DFT results

1. MnGeTe₃ (#162): DFT-r2SCAN unit cell volume (10 atoms) 302.2 Å³, volume per atom 30.22 Å³
2. MgZrAgTl (#216): DFT-r2SCAN unit cell volume 331.9 Å³, number of atoms in the cell 16
3. Ge₃Si (#160): DFT-PBEsol unit cell volume (hexagonal axes) 267.4 Å³, number of atoms in the cell 12
4. Pb₂H₃Br (#164): DFT-PBEsol unit cell volume 102.5 Å³, number of atoms in the cell 6
5. Ru₂SiGe (#156): PET-OMAD-S (machine-learned potential) unit cell volume 154.6 Å³, number of formula units Z 3, volume per atom 12.89 Å³
6. AlB2-type manganese diboride: DFT-r2SCAN unit cell volume (Z = 1) 23.61 Å³
7. AuCuIn₄ (#123): DFT-HSE06 unit cell volume 134.9 Å³, number of atoms in the cell 6
8. γ-TeO2 (P212121): DFT-HSE06 unit cell volume (Z = 4) 197.5 Å³
9. 4H-Si (P63/mmc): SevenNet-0 (machine-learned potential) unit cell volume 163.5 Å³, number of atoms in the cell 8
10. CaMn2Sb2 (P-3m1): DFT-r2SCAN unit cell volume 132.4 Å³, number of atoms in the cell 5, volume per atom 26.48 Å³
11. wolframite nickel tungstate: DFT-r2SCAN unit cell volume 127.2 Å³, number of atoms in the cell 12, volume per atom 10.60 Å³
12. PtCu₅ (#12): DFT-PBEsol unit cell volume (Z = 2) 144.2 Å³
13. Sb₄In₂SeS₇Cl₂ (#1): PET-OMAD-S (machine-learned potential) unit cell volume 355.4 Å³, number of formula units Z 1
14. KV₆O₁₁ (#4): r2SCAN+U unit cell volume (Z = 2) 382.3 Å³
15. La2YAlO6 (P21): DFT-PBEsol unit cell volume 293.0 Å³, number of atoms in the cell 20
16. V₃Mn₂Fe (#164): DFT-r2SCAN unit cell volume (Z = 1) 79.86 Å³